[r2SCAN] Cs2Mn3Se4 (Ibam): Weiss temperature = -1300 K
[r2SCAN] cubic K4Tl4Al6Si6O24ClF (No. 195): formation energy per atom = -2.79 eV per atom